DFT results

Zr<sub>3</sub>HfSe<sub>6</sub>Te<sub>2</sub> (space group P3m1) (at 3 GPa) was studied in rev-vdW-DF2, where its volume per atom equals 24.3 Å³ per atom.

Within r²SCAN+rVV10, NiPtCuW (space group I-4m2) is found to have a volume per atom of 13.1 Å³ per atom.